Crystal	Space group	Theory	Unit cell volume (12 atoms) [Å³]
Sn₂GaY₂As	#38	PBE	290.4